Simulation summary

According to PBEsol, Mg2Zn3S2Se3 (Imm2) has a conduction-band effective mass of 0.16 m0. At the r2SCAN level, Ca2ZnAsP (Cmc21) shows a conduction-band effective mass of 0.38 m0. According to r2SCAN, CsNa2Sb (Fm-3m) has a conduction-band effective mass of 0.31 m0. According to PBEsol, BaCaMnO4 (I4mm) (+1.5% strain applied along the [001] axis) (remark: doubtful) has a conduction-band effective mass of 0.40 m0. According to r2SCAN, Mg3MoN3 (Cmcm) has a conduction-band effective mass of 0.11 m0. At the r2SCAN level, CaGaAlS4 (Cmcm) shows a conduction-band effective mass of 0.51 m0. According to WC, U3WN8 (Pm-3m) has a conduction-band effective mass of 0.87 m0. According to HSE06, SrCuOF (P4/nmm) has a conduction-band effective mass of 0.51 m0.